Computed values

LaMgPt2 [R-3m, rhombohedral]; DFT-r2SCAN; bare Drude plasma energy 4.31 eV; minimum unscreened ħω_p over polarizations 3.50 eV; lowest plasmon frequency 11.67 eV; −Re(ε)/Im(ε) at a wavelength of 633 nm 0.03; solar absorptance at zero transmittance 43 %; luminous transmittance of a 10 nm thick film 29 %
Li5Fe4Co2As6 [P2, monoclinic]; DFT-r2SCAN; maximum local magnetic moment 2.84 Bohr magnetons; saturation magnetic polarisation J_s 0.00 T
TaV2Ga [P4/mmm]; DFT-r2SCAN (remark: The state that began with all its spins parallel has lost its moments, and lies 88 meV per spin above this order in r2SCAN, which is far less than parallel spins do in the model. So its spins don't follow the model, and none of these values can be relied on); Néel transition temperature 1840 K; mean-field estimate of the ordering temperature 2320 K; T_CW -1400 K; magnon energy bandwidth 761 meV; fastest spin-wave speed 200 km s⁻¹
α-MnS; DFT-r2SCAN; energy above hull (E_hull) 45 meV per atom; cohesive energy E_c 4.17 eV per atom; D_calc 4.19 g cm⁻³; vs experimental value: cohesive energy = 773.7 kJ/mol (enthalpy of atomisation at 298 K), density = 3990 kg/m³ (298 K)
Ta3Ni2Pt3 [Immm, orthorhombic]; DFT-r2SCAN; colour parameter L* 81; CIELAB a* -2; CIELAB b* 4; C*_ab 5
Rh6Zn5P [Immm, orthorhombic]; DFT-r2SCAN; mean net atomic charge of Rh from Bader analysis -0.40 e; mean net atomic charge of Zn from Bader analysis 0.48 e; mean net atomic charge of P from Bader analysis 0.01 e
Sc5CoIr4 [P4/mmm, tetragonal]; DFT-r2SCAN; d ln μ/d ln V of the magnetic moment μ 2.41
Sn2Mg2SSe3 [P3m1, trigonal]; PET-OMAD-S (machine-learned potential); average volume per atom 29.6 A^3/atom